MS-PBEl run on Mn2PdIn (F-43m) finished: total magnetic moment per formula unit = 0.29 μB
r2SCAN+rVV10 run on tetragonal Th2NiC2 (I4/mmm) finished: total spin moment per formula unit = 0.00 μB
r²SCAN run on LuInS3 (Cmc21) finished: total spin moment = 0.00 μB/formula unit
r²SCAN run on half-Heusler NbIrSn finished: total spin moment = 0.00 μB per formula unit
r²SCAN run on hexagonal Sc2GaTe (P63/mmc) finished: magnetic moment per formula unit = 0.00 μB
r²SCAN run on hexagonal Lu3MoO6(BO3) (P63) finished: net moment = 0.00 μB/formula unit
r²SCAN run on orthorhombic BaNp2F11 (Ibam) finished: total magnetic moment = 0.00 μB per formula unit
r²SCAN run on tetragonal FePd3 (I4/mmm) finished: magnetic moment = 4.18 μB/formula unit
r²SCAN run on tetragonal Li2BaRh2 (I4/mmm) finished: net moment per formula unit = 1.16 μB
r²SCAN run on CaMg2Ge2 (I4/mmm) finished: net moment per formula unit = 0.00 μB
GGA-PBEsol run on orthorhombic Cr2O3 (chromium sesquioxide) (Immm) (remark: not the ground state) finished: magnetic moment per formula unit = 5.97 μB
GGA-PBE run on tetragonal hafnium(IV) oxide finished: magnetic moment = 0.00 μB/formula unit
LDA run on TiReSSe3 (P3m1) (remark: another spin order may be lower) finished: total spin moment per formula unit = 0.68 μB
sX-LDA run on rhombohedral Ba2SrRuSe6 (R-3) (remark: another spin order may be lower) finished: total spin moment per formula unit = 3.90 μB
r2SCAN+rVV10 run on hexagonal ScI3 (scandium(III) iodide) (P63/mcm) finished: magnetic moment = 0.00 μB per formula unit
HSE run on monoclinic BaSrBi2O6 (Cm) finished: M_tot = 0.00 μB per formula unit
LDA run on monoclinic MnNb2O6 (manganese(II) niobate) (C2/m) (remark: other calculations of this phase find no net moment) finished: total magnetic moment = 5.00 μB/formula unit
LDA run on B2 CoTi finished: net magnetic moment = 0.00 μB per formula unit
r²SCAN run on orthorhombic Ca4CoNi3O4 (Fmmm) (remark: another spin order may be lower) finished: total magnetic moment per formula unit = 1.10 μB
r²SCAN run on orthorhombic Nb2AuB3 (Cmcm) finished: net magnetic moment = 0.00 μB/formula unit
AM05 run on tetragonal TiAlCo2 (P4/mmm) (remark: another spin order may be lower) finished: magnetic moment per formula unit = 0.64 μB
r2SCAN+rVV10 run on monoclinic MnZnCl4 (C2/m) (remark: another spin order may be lower) finished: magnetic moment = 5.00 μB/formula unit
r²SCAN run on orthorhombic Ba3Ir4 (Immm) finished: total magnetic moment = 0.79 μB/formula unit
PBEsol+U+SOC run on trigonal Sm2O2S (samarium oxysulfide) (P-3m1) (remark: other calculations of this phase find no net moment) finished: total magnetic moment = 9.91 μB per formula unit
HSE run on orthorhombic InCl2 (indium dichloride) (Pnna) finished: total spin moment per formula unit = 0.00 μB
r2SCAN+U+rVV10 run on trigonal Mg2CoI6 (P-31m) finished: magnetic moment per formula unit = 0.00 μB
r²SCAN run on hexagonal BaNi2Al9 (P6/mmm) finished: total spin moment = 0.00 μB per formula unit
r²SCAN run on tetragonal Hg2BeSnS4 (I-42m) finished: M_tot = 0.00 μB per formula unit
r²SCAN run on Li2MgSiSe4 (I-4) finished: magnetic moment = 0.00 μB/formula unit
r²SCAN run on Ir3ZnGa4 (P-4n2) finished: total magnetic moment = 0.00 μB per formula unit
r²SCAN run on rock-salt yttrium monosulphide (Fm-3m) finished: net magnetic moment = 0.00 μB/formula unit
r2SCAN+rVV10 run on NiTi2O5 (Cmcm) (remark: other calculations of this phase find no net moment) finished: magnetic moment per formula unit = 2.0 μB